Simulation summary

intermetallic BaAu₂ in P6/mmm / r2SCAN+rVV10 / ρ: 10.66 g/cm³ / atomisation energy per atom: 4.06 eV per atom / total DOS at the Fermi energy: 0.29 per eV per atom
Zr₆BSe₃ in P6₃22 / GGA-PBE / ρ: 6.48 g/cm³ / decomposition energy ΔEd (compound minus competing phases): 105 meV atom⁻¹ / atomisation energy per atom: 6.03 eV per atom / total DOS at the Fermi energy: 0.82 per eV per atom
silver copper fluoride (Ag₃CuF₆) in R-3 / r2SCAN+rVV10 / ρ: 6.43 g/cm³ / atomisation energy per atom: 3.35 eV per atom
alpha-arsenic(III) telluride in C2/m / r2SCAN+D4 / ρ: 5.98 g/cm³ / decomposition energy ΔEd (compound minus competing phases): -3 meV atom⁻¹; vs observed: density 6 g/cm³ (300 K)
C₂NS₄ in P1, spin polarisation off / r2SCAN+D4 / ρ: 1.75 g/cm³
K₃Mn₂Ge₂O₈ in C2 / GGA-PBE / ρ: 3.19 g/cm³ / decomposition energy ΔEd (compound minus competing phases): 64 meV atom⁻¹ / atomisation energy per atom: 4.49 eV per atom / total DOS at the Fermi energy: 0.53 per eV per atom
GdF3 in Fm-3m / r²SCAN / ρ: 8.10 g/cm³ / decomposition energy ΔEd (compound minus competing phases): 245 meV atom⁻¹ / atomisation energy per atom: 5.83 eV per atom; vs observed: GdF3 (orthorhombic YF3 type, Pnma): density 7.047 g/cm³ (X-ray density, X-ray diffraction)
zirconium nickel silicide (ZrNi₂Si₂) in I4/mmm / r²SCAN / ρ: 6.48 g/cm³ / decomposition energy ΔEd (compound minus competing phases): -43 meV atom⁻¹ / atomisation energy per atom: 5.71 eV per atom / total DOS at the Fermi energy: 0.51 per eV per atom
Sr4FeO5 in Pmmm / r2SCAN+U+rVV10 / ρ: 5.11 g/cm³ / decomposition energy ΔEd (compound minus competing phases): 22 meV atom⁻¹
mercury scandium sulfide (HgSc₂S₄) in Fd-3m / r2SCAN+rVV10 / ρ: 4.48 g/cm³ / decomposition energy ΔEd (compound minus competing phases): -6 meV atom⁻¹ / atomisation energy per atom: 4.72 eV per atom
Cs₂AlBrF₄ in P4/mmm / r2SCAN+rVV10 / ρ: 4.75 g/cm³ / decomposition energy ΔEd (compound minus competing phases): 36 meV atom⁻¹ / atomisation energy per atom: 4.55 eV per atom
iron tetrafluoride (FeF₄) in P2₁/c / r2SCAN+U / ρ: 3.50 g/cm³
sodium platinum thallium boride (NaPt₆TlB₂) in P6/mmm / r²SCAN / ρ: 15.63 g/cm³ / decomposition energy ΔEd (compound minus competing phases): -51 meV atom⁻¹ / atomisation energy per atom: 5.38 eV per atom / total DOS at the Fermi energy: 0.25 per eV per atom
zinc-blende CuCl in F-43m / r2SCAN+rVV10 / ρ: 4.36 g/cm³ / decomposition energy ΔEd (compound minus competing phases): 55 meV atom⁻¹ / atomisation energy per atom: 3.30 eV per atom; vs observed: density 4.139 g/cm³ (sphalerite, 298 K, X-ray density), cohesive energy 3.16 eV per atom (heats of formation)
cubic BaZrO3 in Pm-3m / r2SCAN+rVV10 / ρ: 6.23 g/cm³ / decomposition energy ΔEd (compound minus competing phases): -54 meV atom⁻¹ / atomisation energy per atom: 7.02 eV per atom; vs observed: density 6.26 g/cm³ (pycnometry)
α-potassium ditelluride / r2SCAN+rVV10 / ρ: 3.31 g/cm³ / decomposition energy ΔEd (compound minus competing phases): 22 meV atom⁻¹ / atomisation energy per atom: 2.71 eV per atom